Computed values

* CdZnOS (P4/nmm): HSE06 volume 17.0 Å³ per atom